Formula	Symmetry	System	Functional	Remark	E_surf [J/m2]
Hf3TaMn4	P4/mmm	(110) surface, 6.6 Å film	DFT (r2SCAN)	doubtful	1.91
monoclinic Ni7 Pd3	C2/m	(11-2) slab	DFT (r2SCAN)	-	1.72
trigonal O6 Pt1 Sr1 W1	P312	(11-20) slab, 5.2 Å film	hybrid DFT (HSE06)	doubtful: a missing or small moment may come from starting with too little spin, or none	0.87
Pd5Au2In2	Cmcm	(100) surface	DFT (r2SCAN)	-	1.30
trigonal Al2 C2 Ta3 Zr1	P3m1	(11-20) slab, 4.7 Å film	hybrid DFT (HSE06)	doubtful: it includes the strain energy of another functional's geometry	2.73
Tm2Mn3Si5	P4/mnc	(101) surface, ending in Tm2Si2 over 2 Si	DFT (r2SCAN)	-	1.37
beta-trigermanium tetranitride	-	(10-10) slab	DFT (r2SCAN)	may be polar	1.77
tetragonal Ag2 Au3	P4/m	(111) slab	DFT (r2SCAN)	-	1.04